We ran r2SCAN on LuCuO2 (P63/mmc) and found that its E_f is -2.6 eV per atom.
When orthorhombic Ni10MgCa (Pmmm) is calculated with r2SCAN, the E_f is 0.0 eV per atom.
We ran r2SCAN on orthorhombic Pt3Ni (Pmmn) and found that its E_f is 0.0 eV per atom.
We ran r2SCAN on a random alloy of Pd0.733Zn0.267Cu (Pm-3m) (remark: The cell didn't keep the structure that is given, since its atoms lie 0.32 Å (rms) from their sites and it was strained by 10%, so its values are those of a distorted form) and found that its E_f is -0.2 eV per atom.
We ran r2SCAN on orthorhombic W6VTa (Cmmm) and found that its E_f is -0.1 eV per atom.
When monoclinic Cu3RbS2 (C2/m) is calculated with r2SCAN, the E_f is -0.6 eV per atom.
We ran PBEsol on orthorhombic ordered Ta0.5Nb0.5Co2 (Pmma) (m/n superlattice, m = 2, n = 2) and found that its E_f is -0.2 eV per atom.
When orthorhombic HfZnO3 (Pca2_1) is calculated with r2SCAN, the E_f is -2.9 eV per atom.
We ran r2SCAN on tetragonal InMgLiF6 (P4_2nm) and found that its E_f is -3.2 eV per atom.
When orthorhombic MgHg2O3 (Cmc2_1) is calculated with SevenNet-l3i5 (machine-learned potential), the E_f is -1.0 eV per atom.
We ran r2SCAN+U+rVV10 on monoclinic Ga2MnBr4Cl4 (C2/m) and found that its E_f is -1.2 eV per atom.
We ran PBEsol on trigonal ScYCs2S4 (P-3m1) and found that its E_f is -1.8 eV per atom.
When tetragonal Pd2YSr (P4/mmm) is calculated with r2SCAN, the E_f is -0.7 eV per atom.
We ran r2SCAN on La6CuAgAl6Si4 (P-62m) and found that its E_f is -0.6 eV per atom.
We ran r2SCAN on Nb12CrGa5C6 (P-62m) and found that its E_f is -0.5 eV per atom.
We ran r2SCAN+rVV10 on monoclinic PaMnRbSe4 (P2_1/m) and found that its E_f is -1.3 eV per atom.
When Cs2CdBr2Cl2 (I4/mmm) is calculated with r2SCAN+rVV10, the E_f is -1.9 eV per atom.
When trigonal Al2B6N5P3 (P3m1) is calculated with HSE06 (remark: doubtful: it includes the strain energy of another functional's geometry), the E_f is -0.6 eV per atom.
When CsRb(O2)Cl (Cm) is calculated with r2SCAN+rVV10, the E_f is -1.5 eV per atom.
When tetragonal SnZnK2Te4 (I-42m) is calculated with r2SCAN+rVV10, the E_f is -0.8 eV per atom.
We ran r2SCAN on W2Mo2Mn (P4/nmm) and found that its E_f is 0.0 eV per atom.
When orthorhombic AlAu6Ag2 (Immm) is calculated with PET-OMAD-S (machine-learned potential), the E_f is -0.1 eV per atom.
When tetragonal VBiBa2N4 (P4mm) is calculated with PBEsol, the E_f is -0.5 eV per atom.
When BaRh2Sb (R-3m) is calculated with r2SCAN+rVV10, the E_f is -0.6 eV per atom.